Task: estimate the SevenNet-0 (machine-learned potential) result for Pt4GeSi3 (space group Pmc21).
Answer: unit cell volume (16 atoms) 255.3 Å³

Q: What does r²SCAN give for SrPt2Bi2 (space group P2_1/m, No. 11)?
A: The unit cell volume is 256.0 Å³ and the number of atoms in the cell is 10.

Task: estimate the PET-OMat (a learned potential that was trained on PBE), at its own relaxed structure and not DFT's result for Heusler Ru2MnSi.
Answer: volume of the conventional unit cell 205.9 Å³ and number of formula units Z 4

Task: estimate the optB86b-vdW result for Al2Ru (space group Fm-3m, No. 225).
Answer: volume of the unit cell (12 atoms) 199.6 Å³

Q: What does DFT-LDA give for AuNbF6 (space group Fm-3m, No. 225)?
A: The volume of the unit cell is 636.1 Å³ and the number of formula units Z is 4.

Q: What does r²SCAN give for ScPt3Ge (space group P4mm, No. 99)?
A: The unit cell volume (5 atoms) is 90.65 Å³.

Q: What does r²SCAN+rVV10 give for Fe2OSe (space group P4/mmm, No. 123) (remark: not the ground state; doubtful)?
A: The unit-cell volume is 57.11 Å³ and the number of atoms in the cell is 4.

Q: What does r²SCAN+D3(BJ) give for Ba2SrBr6 (space group P-62m, No. 189)?
A: The cell volume (9 atoms) is 289.8 Å³.

Q: What does HISS give for PtZn4Ag4 (space group Cm)?
A: The conventional cell volume (Z = 2) is 286.2 Å³.

Q: What does GGA-PBEsol give for BaCaBiBr (space group R-3m, No. 166)?
A: The volume of the unit cell (hexagonal axes, Z = 6) is 916.8 Å³ and the volume per atom is 38.20 Å³.

Q: What does SevenNet-l3i5 (machine-learned potential) give for CuBiF4 (space group Cmmm) (remark: doubtful: it relaxed to a cell whose proportions differ from the given one's by over 8%)?
A: The volume of the unit cell (12 atoms) is 191.5 Å³.

Task: estimate the N12 result for Sb3Al2P3As2 (space group Imm2, No. 44).
Answer: cell volume V 502.3 Å³ and number of formula units Z 2

Task: estimate the PET-MAD-S 1.6 (machine-learned potential) result for Mg3La2 (space group C2/m, No. 12) (remark: doubtful: the cells may differ in a second way, such as a distortion that only some of them made, so their differences needn't come from the stated change).
Answer: cell volume V 283.9 Å³ and number of atoms in the cell 10

Q: What does rMS-RPBEl give for TiZrMoIr (space group F-43m, No. 216)?
A: The unit cell volume is 263.5 Å³, the number of atoms in the cell is 16 and the volume per atom is 16.47 Å³.

Task: estimate the GGA-PBEsol result for Si5Ge6C (space group Pm).
Answer: unit cell volume (12 atoms) 234.6 Å³

Task: estimate the r²SCAN result for Cu3Sb (tricopper antimonide) (space group I4/mmm, No. 139).
Answer: unit-cell volume 256.8 Å³ and number of formula units Z 4

Q: What does GGA-PBEsol give for AlBN2 (space group Pmc2_1, No. 26)?
A: The unit cell volume (Z = 2) is 64.54 Å³.

Task: estimate the HSE result for W2Co6Al3Cu (space group I4mm, No. 107).
Answer: cell volume (Z = 2) 277.7 Å³ and volume per atom 11.57 Å³

Task: estimate the rev-vdW-DF2 result for CuTaF6 (space group C2/m, No. 12).
Answer: cell volume V 237.3 Å³, number of formula units Z 2 and volume per atom 14.83 Å³

Q: What does SCAN give for Ba2ZrTiO6 (space group P4/mmm, No. 123)?
A: The conventional cell volume is 138.2 Å³ and the number of formula units Z is 1.

Q: What does r²SCAN give for MgZr6In (space group Pm-3, No. 200)?
A: The unit cell volume is 180.7 Å³ and the number of atoms in the cell is 8.

Q: What does GGA-PBEsol give for KLiS (space group P4/nmm, No. 129)?
A: The volume of the conventional unit cell is 126.1 Å³ and the number of formula units Z is 2.

Q: What does DFT-LDA give for TiW (space group P4/nmm, No. 129)?
A: The volume of the conventional unit cell (4 atoms) is 61.90 Å³ and the volume per atom is 15.48 Å³.

Task: estimate the GGA-PBEsol result for Sn3Ge2 (space group Imm2, No. 44).
Answer: conventional cell volume (20 atoms) 593.2 Å³

Task: estimate the GGA-PBEsol result for FePdSb4 (space group P2_1/c, No. 14).
Answer: volume of the unit cell 254.2 Å³ and number of formula units Z 2

Task: estimate the r²SCAN+rVV10 result for Ni2CuAl4 (space group I4/mmm, No. 139).
Answer: conventional cell volume 187.2 Å³ and number of formula units Z 2

Q: What does HSE give for ZnPt2O5 (space group C2/m)?
A: The unit cell volume (32 atoms) is 416.3 Å³.

Task: estimate the GGA-PBE result for Ge2Bi2SeTe4 (space group Cm).
Answer: cell volume 606.3 Å³ and number of atoms in the cell 18

Q: What does GGA-PBEsol give for Li3ScBi2 (space group P-3m1, No. 164)?
A: The volume of the unit cell is 122.7 Å³ and the number of atoms in the cell is 6.

Q: What does PET-OMat-S+D3(BJ) (machine-learned potential) give for H2ScBr5 (space group P1, No. 1)?
A: The volume of the unit cell is 203.2 Å³ and the number of formula units Z is 1.

Task: estimate the rev-vdW-DF2 result for HfMoS2Te2 (space group P-6m2, No. 187).
Answer: conventional cell volume 139.8 Å³ and number of atoms in the cell 6

Task: estimate the GGA-PBEsol result for CrCo7 (space group P-6m2) (remark: doubtful).
Answer: unit cell volume (Z = 1) 82.22 Å³